Calculated properties

r2SCAN with HSE06 band edges predicts that a Li dopant on a Zn site in BaZn2(PO4)2 [#14] (Wyckoff 4e, fractional coordinates (0.43, 0.07, 0.71), defect formation energy minimized over allowed chemical potentials) (remark: further charges may be stable) has a defect formation energy at mid-gap of 0.12 eV.